Simulation summary

At the Boltzmann equation in PET-MAD, on a structure that the potential relaxed and DFT didn't level, CaNa2GeO4 in Pmn21, #31 (temperature: 300) shows a share of the lattice thermal conductivity that is tunnelling between modes at 300 K by the Boltzmann equation in a learned potential of 16 %, a share of the heat-carrying phonons' scattering that is by four-phonon collisions at 300 K by the Boltzmann equation in a learned potential of 8 % and a free path beyond which half of the heat is carried at 300 K by the Boltzmann equation in a learned potential of 5.8 nm.

At the Boltzmann equation in PET-OMat, on a structure that the potential relaxed and DFT didn't level, HfCoAs in F-43m (temperature: 300) shows a share of the lattice thermal conductivity that is tunnelling between modes at 300 K by the Boltzmann equation in a learned potential of 0.0 %, a share of the heat-carrying phonons' scattering that is by four-phonon collisions at 300 K by the Boltzmann equation in a learned potential of 5 % and a free path beyond which half of the heat is carried at 300 K by the Boltzmann equation in a learned potential of 68.5 nm.

At the Boltzmann equation in PET-MAD, on a structure that the potential relaxed and DFT didn't level, tetragonal barium tungstate (temperature: 300) shows a share of the lattice thermal conductivity that is tunnelling between modes at 300 K by the Boltzmann equation in a learned potential of 8 %, a share of the heat-carrying phonons' scattering that is by four-phonon collisions at 300 K by the Boltzmann equation in a learned potential of 13 % and a free path beyond which half of the heat is carried at 300 K by the Boltzmann equation in a learned potential of 17.9 nm.

According to Boltzmann equation in PET-MAD, on a structure that the potential relaxed and DFT didn't, orthorhombic indium vanadate (temperature: 300) has a share of the lattice thermal conductivity that is tunnelling between modes at 300 K by the Boltzmann equation in a learned potential of 2 %, a share of the heat-carrying phonons' scattering that is by four-phonon collisions at 300 K by the Boltzmann equation in a learned potential of 6 % and a free path beyond which half of the heat is carried at 300 K by the Boltzmann equation in a learned potential of 85.6 nm.